Computed values

Task: estimate the r2SCAN result for the Mössbauer hyperfine parameters of 119Sn in Ni2HfSn (No. 194).
Answer: Sn isomer shift relative to CaSnO3 or SnO2 1.40 mm/s, Sn quadrupole splitting -1.54 mm/s, EFG V_zz (Sn) 18.6 ×10²¹ V/m² and (V_xx − V_yy)/V_zz at the Sn site 0.00

Q: What does r2SCAN give for the 119Sn Mössbauer spectrum of La4SnSb (C2/c)?
A: The Sn isomer shift relative to CaSnO3 or SnO2 is 1.95 mm/s, the Sn quadrupole splitting is -1.70 mm/s, the EFG V_zz (Sn) is 20.4 ×10²¹ V/m² and the (V_xx − V_yy)/V_zz at the Sn site is 0.17.

Q: What does r2SCAN give for the 119Sn Mössbauer spectrum of La2Pd4GaSn (P-3m1)?
A: The Sn isomer shift relative to CaSnO3 or SnO2 is 1.64 mm/s, the Sn quadrupole splitting is -0.64 mm/s, the EFG V_zz (Sn) is 7.75 ×10²¹ V/m² and the (V_xx − V_yy)/V_zz at the Sn site is 0.00.

Q: What does r2SCAN give for the Mössbauer hyperfine parameters of 119Sn in In2SnMoO8 (No. 65)?
A: The Sn isomer shift relative to CaSnO3 or SnO2 is 0.22 mm/s, the Sn quadrupole splitting is 1.73 mm/s, the EFG V_zz (Sn) is -20.3 ×10²¹ V/m² and the (V_xx − V_yy)/V_zz at the Sn site is 0.40.

Q: What does r2SCAN give for the 119Sn Mössbauer spectrum of AgCrSnSe3 (Cmcm)?
A: The Sn isomer shift relative to CaSnO3 or SnO2 is 2.75 mm/s, the Sn quadrupole splitting is 1.23 mm/s, the EFG V_zz (Sn) is -14.7 ×10²¹ V/m² and the (V_xx − V_yy)/V_zz at the Sn site is 0.27.

Task: estimate the r2SCAN result for the Mössbauer hyperfine parameters of 119Sn in TiCuSn (No. 139).
Answer: Sn isomer shift relative to CaSnO3 or SnO2 1.72 mm/s, Sn quadrupole splitting -0.58 mm/s, EFG V_zz (Sn) 7.00 ×10²¹ V/m² and (V_xx − V_yy)/V_zz at the Sn site 0.00

Q: What does r2SCAN+rVV10 give for the Mössbauer hyperfine parameters of 119Sn in Ni2SnSe3 (No. 166)?
A: The Sn isomer shift relative to CaSnO3 or SnO2 is 3.20 mm/s, the Sn quadrupole splitting is 0.72 mm/s, the EFG V_zz (Sn) is -8.70 ×10²¹ V/m² and the (V_xx − V_yy)/V_zz at the Sn site is 0.00.

Task: estimate the r2SCAN result for the Mössbauer hyperfine parameters of 119Sn in Hf3Ti2Sn (No. 65).
Answer: Sn isomer shift relative to CaSnO3 or SnO2 1.48 mm/s, Sn quadrupole splitting 0.48 mm/s, EFG V_zz (Sn) -5.18 ×10²¹ V/m² and (V_xx − V_yy)/V_zz at the Sn site 0.88

Task: estimate the r2SCAN result for the Mössbauer hyperfine parameters of 119Sn in paraelectric tin thiohypodiphosphate.
Answer: Sn isomer shift relative to CaSnO3 or SnO2 3.83 mm/s, Sn quadrupole splitting 0.88 mm/s, EFG V_zz (Sn) -10.1 ×10²¹ V/m² and (V_xx − V_yy)/V_zz at the Sn site 0.55

Task: estimate the r2SCAN result for the 119Sn Mössbauer spectrum of Zr6ZnSn2 (P-62m).
Answer: Sn isomer shift relative to CaSnO3 or SnO2 1.70 mm/s, Sn quadrupole splitting -0.86 mm/s, EFG V_zz (Sn) 10.3 ×10²¹ V/m² and (V_xx − V_yy)/V_zz at the Sn site 0.00

Task: estimate the r2SCAN result for the Mössbauer hyperfine parameters of 119Sn in LaSnGe2 (No. 123).
Answer: Sn isomer shift relative to CaSnO3 or SnO2 2.41 mm/s, Sn quadrupole splitting -1.19 mm/s, EFG V_zz (Sn) 14.4 ×10²¹ V/m² and (V_xx − V_yy)/V_zz at the Sn site 0.00

Task: estimate the r2SCAN+rVV10 result for the 119Sn Mössbauer spectrum of In7Sn2Bi3 (P2/m).
Answer: Sn isomer shift relative to CaSnO3 or SnO2 2.81 mm/s, Sn quadrupole splitting -0.79 mm/s, EFG V_zz (Sn) 8.29 ×10²¹ V/m² and (V_xx − V_yy)/V_zz at the Sn site 0.97

Task: estimate the r2SCAN result for the 119Sn Mössbauer spectrum of MgCdSnF6 (P312).
Answer: Sn isomer shift relative to CaSnO3 or SnO2 4.57 mm/s, Sn quadrupole splitting 0.02 mm/s, EFG V_zz (Sn) -0.24 ×10²¹ V/m² and (V_xx − V_yy)/V_zz at the Sn site 0.00

Task: estimate the r2SCAN result for the Mössbauer hyperfine parameters of 119Sn in Ti2Ni2SnSb (No. 122).
Answer: Sn isomer shift relative to CaSnO3 or SnO2 1.49 mm/s, Sn quadrupole splitting 0.06 mm/s, EFG V_zz (Sn) -0.70 ×10²¹ V/m² and (V_xx − V_yy)/V_zz at the Sn site 0.00

Task: estimate the r2SCAN result for the Mössbauer hyperfine parameters of 119Sn in Ga2AlSn (No. 166).
Answer: Sn isomer shift relative to CaSnO3 or SnO2 2.42 mm/s, Sn quadrupole splitting 0.64 mm/s, EFG V_zz (Sn) -7.72 ×10²¹ V/m² and (V_xx − V_yy)/V_zz at the Sn site 0.00

Task: estimate the r2SCAN+rVV10 result for the Mössbauer hyperfine parameters of 119Sn in USnS4 (No. 12).
Answer: Sn isomer shift relative to CaSnO3 or SnO2 3.54 mm/s, Sn quadrupole splitting 0.15 mm/s, EFG V_zz (Sn) -1.62 ×10²¹ V/m² and (V_xx − V_yy)/V_zz at the Sn site 0.95

Task: estimate the r2SCAN result for the Mössbauer hyperfine parameters of 119Sn in NiSnSe4 (No. 74).
Answer: Sn isomer shift relative to CaSnO3 or SnO2 1.47 mm/s, Sn quadrupole splitting 0.20 mm/s, EFG V_zz (Sn) -2.38 ×10²¹ V/m² and (V_xx − V_yy)/V_zz at the Sn site 0.25

Task: estimate the r2SCAN result for the Mössbauer hyperfine parameters of 119Sn in La9AlSn2 (No. 123).
Answer: Sn isomer shift relative to CaSnO3 or SnO2 1.78 mm/s, Sn quadrupole splitting -0.08 mm/s, EFG V_zz (Sn) 0.93 ×10²¹ V/m² and (V_xx − V_yy)/V_zz at the Sn site 0.00

Q: What does r2SCAN give for the Mössbauer hyperfine parameters of 119Sn in full-Heusler Rh2FeSn (No. 225)?
A: The Sn isomer shift relative to CaSnO3 or SnO2 is 1.24 mm/s, the Sn quadrupole splitting is 0.04 mm/s, the EFG V_zz (Sn) is -0.53 ×10²¹ V/m² and the (V_xx − V_yy)/V_zz at the Sn site is 0.00.

Q: What does r2SCAN+rVV10 give for the Mössbauer hyperfine parameters of 119Sn in C22H27Cl2NSn (No. 5)?
A: The Sn isomer shift relative to CaSnO3 or SnO2 is 1.32 mm/s, the Sn quadrupole splitting is -3.28 mm/s, the EFG V_zz (Sn) is 39.5 ×10²¹ V/m² and the (V_xx − V_yy)/V_zz at the Sn site is 0.07.

Task: estimate the r2SCAN+rVV10 result for the Mössbauer hyperfine parameters of 119Sn in Hg2SnCl6 (No. 15).
Answer: Sn isomer shift relative to CaSnO3 or SnO2 3.93 mm/s, Sn quadrupole splitting 0.81 mm/s, EFG V_zz (Sn) -9.78 ×10²¹ V/m² and (V_xx − V_yy)/V_zz at the Sn site 0.14

Task: estimate the r2SCAN+rVV10 result for the Mössbauer hyperfine parameters of 119Sn in Ga4SnSe7 (No. 7).
Answer: Sn isomer shift relative to CaSnO3 or SnO2 3.47 mm/s, Sn quadrupole splitting 1.14 mm/s, EFG V_zz (Sn) -13.3 ×10²¹ V/m² and (V_xx − V_yy)/V_zz at the Sn site 0.46

Task: estimate the r2SCAN result for the Mössbauer hyperfine parameters of 119Sn in CrSnSbO6 (No. 163).
Answer: Sn isomer shift relative to CaSnO3 or SnO2 0.04 mm/s, Sn quadrupole splitting 0.06 mm/s, EFG V_zz (Sn) -0.71 ×10²¹ V/m² and (V_xx − V_yy)/V_zz at the Sn site 0.00

Task: estimate the r2SCAN result for the Mössbauer hyperfine parameters of 119Sn in MnIn4SnS8 (No. 160).
Answer: Sn isomer shift relative to CaSnO3 or SnO2 3.36 mm/s, Sn quadrupole splitting 0.11 mm/s, EFG V_zz (Sn) -1.31 ×10²¹ V/m² and (V_xx − V_yy)/V_zz at the Sn site 0.00

Task: estimate the r2SCAN result for the Mössbauer hyperfine parameters of 119Sn in MgGaSn (No. 107).
Answer: Sn isomer shift relative to CaSnO3 or SnO2 2.59 mm/s, Sn quadrupole splitting 0.45 mm/s, EFG V_zz (Sn) -5.46 ×10²¹ V/m² and (V_xx − V_yy)/V_zz at the Sn site 0.00

Q: What does r2SCAN give for the Mössbauer hyperfine parameters of 119Sn in Y2Au2Sn (No. 136)?
A: The Sn isomer shift relative to CaSnO3 or SnO2 is 1.97 mm/s, the Sn quadrupole splitting is -0.30 mm/s, the EFG V_zz (Sn) is 3.56 ×10²¹ V/m² and the (V_xx − V_yy)/V_zz at the Sn site is 0.00.

Task: estimate the r2SCAN result for the Mössbauer hyperfine parameters of 119Sn in SnV3S6 (No. 182).
Answer: Sn isomer shift relative to CaSnO3 or SnO2 3.74 mm/s, Sn quadrupole splitting 0.19 mm/s, EFG V_zz (Sn) -2.30 ×10²¹ V/m² and (V_xx − V_yy)/V_zz at the Sn site 0.09

Q: What does r2SCAN give for the 119Sn Mössbauer spectrum of Sc8GaSn2 (C2/m)?
A: The Sn isomer shift relative to CaSnO3 or SnO2 is 1.69 mm/s, the Sn quadrupole splitting is -0.74 mm/s, the EFG V_zz (Sn) is 8.85 ×10²¹ V/m² and the (V_xx − V_yy)/V_zz at the Sn site is 0.26.

Task: estimate the r2SCAN result for the Mössbauer hyperfine parameters of 119Sn in CaCuZnSn2 (No. 119).
Answer: Sn isomer shift relative to CaSnO3 or SnO2 1.80 mm/s, Sn quadrupole splitting -0.68 mm/s, EFG V_zz (Sn) 8.18 ×10²¹ V/m² and (V_xx − V_yy)/V_zz at the Sn site 0.23

Task: estimate the r2SCAN result for the Mössbauer hyperfine parameters of 119Sn in Zr4Co2In4Sn (No. 10).
Answer: Sn isomer shift relative to CaSnO3 or SnO2 1.94 mm/s, Sn quadrupole splitting 1.67 mm/s, EFG V_zz (Sn) -19.3 ×10²¹ V/m² and (V_xx − V_yy)/V_zz at the Sn site 0.52

Q: What does r2SCAN give for the Mössbauer hyperfine parameters of 119Sn in Zr3Sn (No. 221)?
A: The Sn isomer shift relative to CaSnO3 or SnO2 is 1.46 mm/s and the Sn quadrupole splitting is 0.00 mm/s.

Q: What does r2SCAN give for the Mössbauer hyperfine parameters of 119Sn in Au4Ga3Sn (No. 25)?
A: The Sn isomer shift relative to CaSnO3 or SnO2 is 2.31 mm/s, the Sn quadrupole splitting is 0.51 mm/s, the EFG V_zz (Sn) is -6.07 ×10²¹ V/m² and the (V_xx − V_yy)/V_zz at the Sn site is 0.33.